Computed values

[r2SCAN+rVV10] film of TiAl (101) (P4/mmm) on La₂Si₂O₇ (100) (P2₁/c): minimum distance across the interface d_min = 1.94 Å, interfacial dipole energy = 2.60 eV